r2SCAN meta-GGA gives Cd3C2O5(CO3)2 (C2, monoclinic) a ρ of 4.48 g/cc, an E_hull (compound itself excluded from the hull) of 66 meV per atom and a cohesive energy per atom of 5.02 eV/atom.
r2SCAN meta-GGA predicts that zircon-type scandium phosphate has a ρ of 3.69 g/cc, an E_hull (compound itself excluded from the hull) of -154 meV per atom and a cohesive energy per atom of 6.29 eV/atom. In the lab, ScPO4 (I41/amd) shows a density of 3.71 g/cm³ (pretulite, calculated from X-ray cell).
r2SCAN+rVV10 predicts that KTl3Cl4 (Im-3m, cubic) has a ρ of 6.10 g/cc, an E_hull (compound itself excluded from the hull) of 9 meV per atom and a cohesive energy per atom of 3.13 eV/atom.
r2SCAN meta-GGA gives FeSbO4 (iron antimonate) (Cmmm, orthorhombic) a ρ of 6.03 g/cc and a cohesive energy per atom of 4.70 eV/atom. When FeSbO4 (rutile, P42/mnm) is measured, the density is 6 g/cm³ (powder).